compound	symmetry	functional	O vacancy formation energy E_vac at the surface [eV]
Y3VO6	R-3	r2SCAN+U	6.00